Simulation summary

diamond cubic Si in Fd-3m, Au on Si's site
functional: HSE
remark: shallow levels aren't counted
highest stable q: 1 e
most negative stable charge state: -1 e

wurtzite AlN in P63mc, hexagonal, O dopant on a N site next to a Ga dopant on an Al site (O_N–Ga_Al)
functional: HSE
remark: shallow levels aren't counted
highest stable q: 1 e
most negative stable charge state: -1 e